formula & space group & system & functional & remark & result \\
\hline
Bi$_{2}$O$_{2}$S & Pnnm & biaxial ε$_{∥}$ = +1%, (100) plane & rSCAN & doubtful & hole mass (harmonic mean over directions) 0.874 m_e \\
Zn2InAl3O8 & Cm & - & PBEsol & doubtful & hole mass (harmonic mean over directions) 1.893 m_e \\
HgVO$_{3}$ & P$\bar{1}$ & - & r²SCAN+D3(BJ) & doubtful & hole mass (harmonic mean over directions) 0.963 m_e \\
Y$_{2}$SnTe$_{4}$ & Cm & - & PBEsol & - & hole mass (harmonic mean over directions) 0.956 m_e \\
CaPdO$_{3}$ & P6$_{3}$/mmc & external pressure of 4 GPa & LDA & - & hole mass (harmonic mean over directions) 1.885 m_e \\
ordered Cd$_{0.5}$Hg$_{0.5}$CN$_{2}$ & P$\bar{3}$m1 & SL with (m, n) = (3, 3) & PBEsol & - & hole mass (harmonic mean over directions) 1.459 m_e \\
InS & Pnnm & +3% strain along [100], no Poisson relaxation & r2SCAN & - & hole mass (harmonic mean over directions) 0.662 m_e; energy relative to the unstrained cell 1.116 meV/atom; uniaxial stress, positive in tension 0.529 GPa \\
RbLiHgTe$_{2}$ & Cmme & - & PBEsol & - & hole mass (harmonic mean over directions) 1.312 m_e; shear modulus (Hill average) 6.03 GPa; Young's modulus (Hill average) 16.07 GPa; highest zone-centre vibration of the computed cell 324.5 cm⁻¹; Poisson's ratio (Hill average) 0.332; longitudinal speed of sound in a polycrystal 2.095 km/s \\
Ba$_{2}$ZnTeO$_{6}$ & R$\bar{3}$m & - & PBEsol & doubtful & hole mass (harmonic mean over directions) 1.722 m_e \\
CaCdOS & P63mc & - & AM05 & - & hole mass (harmonic mean over directions) 0.515 m_e \\
ordered CsTe$_{0.5}$Se$_{0.5}$S$_{2}$ & P1 & - & r2SCAN & doubtful & hole mass (harmonic mean over directions) 0.968 m_e \\
SrTaH$_{7}$ & P2$_{1}$/m & external pressure of 9 GPa & r2SCAN & - & hole mass (harmonic mean over directions) 0.792 m_e \\
3R beta-CuCNS & - & - & HSE06 & - & hole mass (harmonic mean over directions) 0.685 m_e \\
BaZn2P2 & P-3m1 & - & PBEsol & - & hole mass (harmonic mean over directions) 0.214 m_e \\
Ga5N3O3 & Pmm2 & - & HSE06 & - & hole mass (harmonic mean over directions) 0.720 m_e; shear modulus (Hill average) 54.38 GPa; Young's modulus (Hill average) 141.9 GPa; highest zone-centre vibration of the computed cell 876.9 cm⁻¹; Poisson's ratio (Hill average) 0.305; longitudinal speed of sound in a polycrystal 6.024 km/s \\
ZnYGaSe2Te2 & C2 & - & TASK & - & hole mass (harmonic mean over directions) 0.555 m_e \\
BaAg$_{2}$HfTeS$_{2}$Se & P1 & - & PBEsol & doubtful & hole mass (harmonic mean over directions) 0.659 m_e \\
Zn2CdAl3Bi3Te3 & Cm & - & AM05 & doubtful: the gap is so narrow that the bands may be inverted & hole mass (harmonic mean over directions) 0.042 m_e \\
ordered AgAl$_{0.5}$Ga$_{0.5}$S$_{2}$ & I$\bar{4}$ & - & r2SCAN & - & hole mass (harmonic mean over directions) 0.758 m_e; shear modulus (Hill average) 20.56 GPa; Young's modulus (Hill average) 56.19 GPa; energy of mixing from AgGaS2 and AgAlS2 in the I-42d structure 1.334 meV/atom; longitudinal speed of sound in a polycrystal 4.766 km/s \\
NaMg$_{2}$AlS$_{4}$ & I$\bar{4}$2m & - & LDA & doubtful & hole mass (harmonic mean over directions) 1.795 m_e \\
β′-MoO$_{3}$ & P2$_{1}$/c & external pressure of 3 GPa & r2SCAN & doubtful & hole mass (harmonic mean over directions) 5.371 m_e \\
MgSnF$_{6}$ & Fm$\bar{3}$m & - & LAK & doubtful & hole mass (harmonic mean over directions) 2.724 m_e \\
AgGaS$_{2}$ & R$\bar{3}$m & [11$\bar{2}$0]–[1$\bar{1}$00] shear strain: +1.5% & HISS & doubtful & hole mass (harmonic mean over directions) 0.545 m_e \\
ordered Mg$_{0.5}$Hg$_{0.5}$GeP$_{2}$ & I$\bar{4}$ & under uniaxial strain of +2.4% in the [001] direction & r2SCAN & - & hole mass (harmonic mean over directions) 0.228 m_e; median energy of the optical transitions 3.916 eV; energy relative to the unstrained cell 2.334 meV/atom; uniaxial stress, positive in tension 1.487 GPa \\